{"formula": "ferroelectric orthorhombic HfO2", "case": "interstitial H atom (H_i)", "xc": "r²SCAN", "metastable E(1+/0) - E_VBM [eV]": 4.60, "metastable E(0/1−) - E_VBM [eV]": 1.87}